First-principles data

formula	space group	system	functional	remark	result
Sr3Fe2TiO9	P-3m1	-	r²SCAN+U	-	elastic constant (C11) 315 GPa; elastic constant (C12) 98.2 GPa; elastic constant (C13) 92.0 GPa; elastic constant (C33) 324 GPa; elastic constant (C44) 98.1 GPa; elastic constant (C14) 10.2 GPa
RbBSe3	P21/c	O on Se's site, site 4e at 0.04 0.69 0.86	r²SCAN+rVV10 with HSE06 band edges	further charges may be stable	unpaired electrons (charge +1) 1; unpaired electrons (charge 0) 0.00
CsCaCrF6	Imma	-	r²SCAN+U	-	mean electron effective mass 1.60 electron masses
ordered Sc$_{0.25}$Al$_{0.75}$N	#8	free holes	r²SCAN + SOC	-	Seebeck coefficient at 600 K (doping 1e+18 per cm³) 829 μV/K; Seebeck coefficient at 600 K (doping 1e+19 per cm³) 631 μV/K; Seebeck coefficient at 600 K (doping 1e+20 per cm³) 433 μV/K; Seebeck coefficient at 600 K (doping 1e+21 per cm³) 238 μV/K
Ba$_{2}$Ag$_{4}$Ga$_{3}$Sn	#115	-	r²SCAN	-	states at Fermi level with spin-orbit coupling 0.58 per eV per atom
Ti$_{6}$BiSb	#38	-	r²SCAN	-	elastic constant (C11) 206 GPa; elastic constant (C12) 84.5 GPa; elastic constant (C13) 51.2 GPa; elastic constant (C22) 171 GPa; elastic constant (C23) 78.5 GPa; elastic constant (C33) 184 GPa
AgSnO(AsO4)	C2/c	(110) slab, top layer O, then AgOAs	r²SCAN	-	surface energy 0.8 J/m²
KNaCeBr$_{6}$	#102	-	r²SCAN+rVV10	-	quadrupole coupling size (Na) 0.172 MHz; highest NQR line (Na) 0.088 MHz; field gradient Vzz (Ce) 1.44 ×10²¹ V/m²; field gradient's asymmetry (Ce) 0.29
rhombohedral RbLaS2	R-3m	(11-20) surface, d_slab = 6.4 Å	WC	-	surface ionization energy 3.6 eV
HfGaSn$_{2}$	#139	-	PET-OMAD-S (machine-learned potential)	-	elastic constant C44 16.84 GPa; highest zone-centre vibration of the computed cell 164.4 cm⁻¹; Poisson's ratio (Hill average) 0.387
Ca$_{3}$ZnAl$_{3}$Cd$_{2}$	#189	-	optB88-vdW	-	density of states within about 0.2 eV of the Fermi level 0.407 states/eV per atom
YPd2Sn	Fm-3m	-	r²SCAN	-	ratio of the highest to the lowest resistivity by direction in r2SCAN 1.00; phonon-limited resistivity at 77 K by Ziman's formula in r2SCAN 24.75 μΩ cm; rise of the phonon-limited resistivity with temperature at 300 K in r2SCAN 0.336 % per K; Drude lifetime of the electrons at 300 K in r2SCAN 2.3 fs; plasma energy in r2SCAN 4.56 eV
La$_{8}$Fe$_{4}$Ti$_{4}$GeAsP$_{2}$N$_{12}$	#25	-	r²SCAN	-	density 6.25 g/cm³; energy above competing phases -13 meV/atom; cohesive energy 5.84 eV/atom; states at Fermi level 0.05 per eV per atom
HoIrSi$_{3}$	#107	-	r²SCAN	-	formation energy -0.8 eV per atom
NaAgGa$_{2}$O$_{4}$	#82	-	r²SCAN	-	mean Bader basin volume (Na) 8.6 Å³; mean Bader basin volume (Ag) 20.4 Å³; mean Bader basin volume (Ga) 8.8 Å³; mean Bader basin volume (O) 14.9 Å³
L10 CoPt	-	-	r²SCAN	-	sizes of spin moments (with spin-orbit coupling, Co) 2.19 μB; sizes of spin moments (with spin-orbit coupling, Pt) 0.39 μB; net spin moment (with spin-orbit coupling) 2.44 μB per formula unit